r2SCAN+rVV10 gives NpBa₂Cs₃S₆ [C2/m] a magnetic moment of 0.00 μB per atom.

hybrid DFT (HSE06) predicts that HgMgSe₂ [P3m1] has a wavenumber of the lowest-lying optical phonon at the Brillouin zone centre (negative if imaginary) of 22.64 1/cm.

r2SCAN+U predicts that PuRb₂Si₃O₉ [P6₃/m] has a modulus of the Pu atomic spin moment with SO coupling of 3.40 μB and a total spin moment M_spin with spin–orbit coupling (SOC) of 3.84 μB per formula unit.

DFT (r2SCAN) predicts that SnGaInZn [F4̄3m] has an occupation n_5p per Sn atom of 2.5 and a barycentre of the filled part of the Sn 5p band referenced to the Fermi energy of -3.41 eV.

r2SCAN+U predicts that MnCu₂Ac₃O₉ [P3̄m1] has a magnetic moment of 0.00 μB per atom.

TASK predicts that IrCuK₂H₆ [P3̄m1] (remark: doubtful) has a hole conductivity effective mass (directional harmonic mean) of 2.937 m_0.

DFT (r2SCAN) predicts that NiPdPtAl [Pmmm] has a bare intraband plasma frequency ħω_p of 4.57 eV, a lowest of the three principal unscreened plasma energies of 4.15 eV, a lowest bulk plasmon energy of 17.91 eV, a quasi-static Q_LSPR (−ε1/ε2) at 633 nm of 0.24, a solar absorptivity of the opaque material of 37 % and a fraction of daylight transmitted by a 10-nm-thick film of 17 %.

DFT (r2SCAN) predicts that Ga₃Cu₂NiZr₂Sc [Amm2] has a ρλ product along the least favorable axis of 32.0 ×10⁻¹⁶ Ω m².